Computed values

PbSnTeS (No. 47) by r2SCAN → avg. distance from Te to its 6 NNs 3.103 Å